First-principles data

AgInSn (Ima2) was studied in DFT (r2SCAN), where its zz component of the Ag electric-field-gradient tensor in its principal axis system equals -1.76 ×10²¹ V/m², its silver electric field gradient (EFG) asymmetry parameter equals 0.00, its zz component of the In electric-field-gradient tensor in its principal axis system equals 4.34 ×10²¹ V/m², its indium electric field gradient (EFG) asymmetry parameter equals 0.71, its magnitude of the In quadrupole coupling constant equals 81.0 MHz and its frequency of the uppermost In NQR line equals 12.9 MHz. Within DFT-PBEsol, Pd4Ni (I4/mmm) (-1% uniaxial deformation along [110]) (remark: without LO-TO splitting) is found to have an ω_max(Γ) of 248 cm-1. Rh6CuIn5 (Cmmm) was studied in DFT (r2SCAN), where its calculated E_gap equals 0.0 eV. Na2SrSeS (P-3m1) ((2,2) superlattice) was studied in hybrid DFT (HSE06), where its E_f equals -1.6 eV per atom. tetragonal Dy2O2Te(103) with a cubic LiBr(110) overlayer, fit 2 was studied in r²SCAN+rVV10, where its work of separation (WoS) equals 0.775 J m⁻², its minimum atom–atom distance between film and substrate equals 1.88 angstrom and its interface dipole equals -0.196 eV. Within DD-RSH-CAM, a H interstitial defect in ZnAl2S4 (Fd-3m) is found to have a (+/-) CTL above the VBM of 2.63 eV and a (+/-) CTL below the CBM of 1.23 eV. Ag on Ca's site in CaO3 (Aea2) was studied in the study of a defect (r²SCAN, against HSE06's band edges, with one trapped carrier's self-interaction removed), where its energy of formation of the defect with the Fermi energy at the gap centre, in the growth limit that favours it equals 0.31 eV and its formation energy of the defect on its preferred site (Fermi level at midgap, most favourable chemical potentials) equals 0.31 eV. Within DFT (r2SCAN), Au5Al4 (Immm) is found to have a calculated E_gap of 0.0 eV. CuSn4 (P4/nbm) was studied in HSEsol+SOC, where its DOS near E_F (about ±0.2 eV) equals 0.361 states/eV per atom. Within DFT (r2SCAN), Ca2RuO4 (Pbca) is found to have an E_hull of 21 meV per atom, an atomisation energy per atom of 5.50 eV per atom and a mass density of 4.56 g cm⁻³. AuVO4 (Cc) was studied in r²SCAN+rVV10, where its second-order elastic constant C44 equals 14.4 GPa, its second-order elastic constant C55 equals 13.1 GPa, its second-order elastic constant C66 equals 4.6 GPa, its second-order elastic constant C15 equals -10.7 GPa, its second-order elastic constant C25 equals 1.9 GPa and its second-order elastic constant C35 equals -1.5 GPa. Ca3GeN3 (R-3) was studied in hybrid DFT (HSE06), where its calculated direct gap E_g^dir equals 1.67 eV and its calculated fundamental gap including spin–orbit effects equals 1.25 eV.